First-principles data

1. Ga5O4Ti [#194]: DFT-r2SCAN cell volume V 262.0 Å³, number of atoms in the cell 20
2. Al2InO6Y [#155]: SevenNet-0 (machine-learned potential) cell volume V (hexagonal axes) 310.5 Å³, number of formula units Z 3, volume per atom 10.35 Å³
3. AsIn3S2 [#51]: r²SCANh cell volume V (Z = 2) 345.8 Å³, volume per atom 28.82 Å³
4. O10Po2Ti3 [#115]: DFT-HSE06 cell volume V (15 atoms) 172.1 Å³